Simulation summary

Formula & Space group & Theory & Result \\
\hline
Pd13Ga5 & C2/m & r2SCAN meta-GGA & resistivity × MFP, worst axis 31.7 ×10⁻¹⁶ Ω m² \\
Sc$_3$WMn$_8$ & #1 & r2SCAN meta-GGA & resistivity × MFP, worst axis 57.0 ×10⁻¹⁶ Ω m² \\
BaMg6Al2 & P4/mmm & r2SCAN meta-GGA & resistivity × MFP, worst axis 17.9 ×10⁻¹⁶ Ω m² \\
Sc2Al & I4/mmm & r2SCAN meta-GGA & resistivity × MFP, worst axis 16.3 ×10⁻¹⁶ Ω m² \\
TmWC$_2$ & #62 & r2SCAN meta-GGA & resistivity × MFP, worst axis 31.3 ×10⁻¹⁶ Ω m² \\
α-MnBi & - & r2SCAN meta-GGA & resistivity × MFP, worst axis 17.2 ×10⁻¹⁶ Ω m²; degree of transport spin polarisation 83 % \\
Zr$_3$Pd$_{12}$Al & #123 & r2SCAN meta-GGA & resistivity × MFP, worst axis 103 ×10⁻¹⁶ Ω m² \\
Hf2GeP & P63/mmc & r2SCAN meta-GGA & resistivity × MFP, worst axis 30.0 ×10⁻¹⁶ Ω m² \\
La2CuAl7 & P4mm & r2SCAN meta-GGA & resistivity × MFP, worst axis 37.2 ×10⁻¹⁶ Ω m² \\
CaLa$_4$Y$_3$Se$_8$ & #166 & r2SCAN+rVV10 & resistivity × MFP, worst axis 17.2 ×10⁻¹⁶ Ω m² \\
CaCrAl$_{11}$ & #12 & r2SCAN meta-GGA & resistivity × MFP, worst axis 28.0 ×10⁻¹⁶ Ω m² \\
Mg$_3$Cu$_5$ & #65 & r2SCAN meta-GGA & resistivity × MFP, worst axis 8.82 ×10⁻¹⁶ Ω m² \\
ScCrAl5 & P4/mmm & r2SCAN meta-GGA & resistivity × MFP, worst axis 54.5 ×10⁻¹⁶ Ω m² \\
Na2In3Ge & Cm & r2SCAN meta-GGA & resistivity × MFP, worst axis 36.3 ×10⁻¹⁶ Ω m² \\
Y$_3$Ni$_8$Ir & #166 & r2SCAN meta-GGA & resistivity × MFP, worst axis 18.3 ×10⁻¹⁶ Ω m²; degree of transport spin polarisation 0.0 % \\
Ni4Be3Si & R-3m & r2SCAN meta-GGA & resistivity × MFP, worst axis 8.43 ×10⁻¹⁶ Ω m² \\
EuPdP & P63/mmc & r2SCAN meta-GGA & resistivity × MFP, worst axis 37.2 ×10⁻¹⁶ Ω m²; degree of transport spin polarisation -38 % \\
Zr$_6$Co$_5$Ru & #65 & r2SCAN meta-GGA & resistivity × MFP, worst axis 15.3 ×10⁻¹⁶ Ω m²; degree of transport spin polarisation 21 % \\
ZrNbB$_3$ & #63 & r2SCAN meta-GGA & resistivity × MFP, worst axis 25.4 ×10⁻¹⁶ Ω m² \\
Pd3ZnB & Cc & r2SCAN meta-GGA & resistivity × MFP, worst axis 25.5 ×10⁻¹⁶ Ω m² \\
Sr$_3$Mg$_2$Sb$_4$ & #12 & r2SCAN+rVV10 & resistivity × MFP, worst axis 896 ×10⁻¹⁶ Ω m² \\
Ca$_2$CuGa$_2$ & #12 & r2SCAN meta-GGA & resistivity × MFP, worst axis 40.9 ×10⁻¹⁶ Ω m² \\
Zr$_2$BiP & #194 & r2SCAN meta-GGA & resistivity × MFP, worst axis 47.4 ×10⁻¹⁶ Ω m² \\
Ca$_2$Ni$_{15}$Cu$_2$ & #166 & r2SCAN meta-GGA & resistivity × MFP, worst axis 14.3 ×10⁻¹⁶ Ω m²; degree of transport spin polarisation 54 % \\